With SevenNet-0 (machine-learned potential), we obtain for EuCuBi (P63/mmc, #194) a volume of the unit cell (Z = 2) of 158.8 Å³ and a volume per atom of 26.47 Å³.

With r2SCAN, we obtain for Ba2SrAl2SnO9 (P-3m1, #164) a volume of the unit cell (15 atoms) of 185.8 Å³.